Simulation summary

RhTaO4 (space group I41md) was studied in r2SCAN, where its volume of the unit cell (24 atoms) equals 269.3 Å³.
Within r2SCAN+rVV10, K2CaPbCl6 (space group P21/c) is found to have a unit-cell volume (Z = 2) of 584.8 Å³.
Within PBE+D3, high-pressure rhombohedral KO3Cl is found to have a unit-cell volume (hexagonal axes) of 238.7 Å³ and a number of formula units Z of 3.
AuGaO2 (space group P42/mmc) was studied in r2SCAN, where its unit cell volume equals 117.3 Å³ and its number of formula units Z equals 2.
Hf2N2Te (space group Immm) was studied in r2SCAN, where its cell volume equals 191.3 Å³, its number of formula units Z equals 2 and its volume per atom equals 19.13 Å³.
Within PBEsol, NbSi7C8 (space group P3m1) is found to have a conventional cell volume of 172.6 Å³, a number of atoms in the cell of 16 and a volume per atom of 10.79 Å³.
Within r2SCAN+rVV10, CrSeI (space group F-43m) is found to have a unit cell volume of 1291 Å³ and a number of formula units Z of 16.
Sr2PdPtH8 (space group C2/m) was studied in PBEsol, where its unit cell volume (Z = 2) equals 283.9 Å³.
Ru2Al3 (space group I4/mmm) was studied in r2SCAN+SOC, where its cell volume V equals 135.2 Å³, its number of atoms in the cell equals 10 and its volume per atom equals 13.52 Å³.
Within r2SCAN+rVV10, CsAcPo2 (space group R-3m) is found to have a volume of the unit cell (hexagonal axes) of 577.3 Å³ and a number of atoms in the cell of 12.
Within r2SCAN+rVV10, Rb3VSe3S (space group Pnma) is found to have a volume of the unit cell (Z = 4) of 1029 Å³.
LaLu3Ag4O4 (space group I4mm) was studied in r2SCAN, where its cell volume V (24 atoms) equals 440.4 Å³.
Within PET-MAD-S 1.6 (machine-learned potential), Ba2SnP2 (space group P21/c) is found to have a unit cell volume (Z = 4) of 639.4 Å³.
Within r2SCAN, Al3As2Sb (space group I-4m2) is found to have a unit cell volume of 299.6 Å³ and a number of atoms in the cell of 12.
NaFeS3 (space group R-3) was studied in r2SCAN, where its unit cell volume (hexagonal axes, 30 atoms) equals 573.3 Å³.
Within r2SCAN, CaZnAl4 (space group F-43m) is found to have a unit-cell volume of 467.5 Å³, a number of formula units Z of 4 and a volume per atom of 19.48 Å³.
Within PET-MAD-S 1.6 (machine-learned potential), KAg2YCl6 (space group R-3) is found to have a cell volume (hexagonal axes) of 904.0 Å³, a number of atoms in the cell of 30 and a volume per atom of 30.13 Å³.
ZrS2 (space group R-3m) was studied in rVV10, where its cell volume V (hexagonal axes, Z = 3) equals 212.6 Å³.
Within r2SCAN+D3(BJ), Ga3P2Sb (space group P3m1) is found to have a cell volume of 135.7 Å³ and a number of atoms in the cell of 6.
Mg5Y (space group P6/mmm) was studied in BEEF-vdW, where its conventional cell volume equals 150.6 Å³, its number of formula units Z equals 1 and its volume per atom equals 25.11 Å³.
Within MACE-MPA-0 (machine-learned potential), ScGe (space group P21/m) is found to have a unit cell volume of 76.94 Å³ and a number of formula units Z of 2.
CaV4CoInSi (space group Pmm2) was studied in r2SCAN, where its cell volume equals 1362 Å³ and its number of atoms in the cell equals 80.
Within r2SCAN, Zr2FeZn3 (space group P63/mmc) (remark: doubtful) is found to have a volume of the conventional unit cell (12 atoms) of 195.3 Å³ and a volume per atom of 16.27 Å³.
Within PET-OMAD-S (machine-learned potential), Au5AgAl (space group P4/mmm) is found to have a cell volume V of 121.4 Å³, a number of atoms in the cell of 7 and a volume per atom of 17.34 Å³.
Within r2SCAN+U, Fe3O4 (space group Imma) is found to have a unit cell volume of 300.7 Å³ and a number of formula units Z of 4.
CsLaTe2 (space group R-3m) was studied in optB88-vdW, where its unit-cell volume (hexagonal axes) equals 523.5 Å³ and its number of formula units Z equals 3.
Within r2SCAN+rVV10, K2Cd2O3 (space group P21/c) is found to have a volume of the unit cell (Z = 2) of 249.9 Å³ and a volume per atom of 17.85 Å³.
HfTi2S2Se4 (space group P3m1) was studied in r2SCAN+D3(BJ), where its unit cell volume equals 198.1 Å³ and its number of atoms in the cell equals 9.
Within SCAN+rVV10, Cs2Ga2Bi2O (space group C2/m) is found to have a unit cell volume of 439.5 Å³, a number of formula units Z of 2 and a volume per atom of 31.39 Å³.
Within SevenNet-l3i5+D3(BJ) (machine-learned potential), B5P2As2Sb (space group Imm2) is found to have a unit cell volume (20 atoms) of 267.9 Å³.
Within r2SCAN+rVV10, RbAuPb3 (space group I4mm) is found to have a conventional cell volume of 317.4 Å³ and a number of formula units Z of 2.
rock-salt LaS was studied in PBEsol, where its unit-cell volume equals 195.5 Å³, its number of formula units Z equals 4 and its volume per atom equals 24.44 Å³.